Calculated properties

formula  space group  case  method  result
GeP2  Pbam  Si on P's site, site 4h at 0.11 0.61 0.5  HSE06  (-/0) charge transition level above the VBM 0.81 eV; (-/0) charge transition level below the CBM 0.83 eV
C5H18N2O21Se6V3  #1  -  r²SCAN+U+rVV10  nearest-neighbour H–O distance 0.99 Å; nearest-neighbour N–H distance 1.03 Å; nearest-neighbour H–C distance 1.09 Å; nearest-neighbour V–O distance 1.59 Å; nearest-neighbour O–Se distance 1.66 Å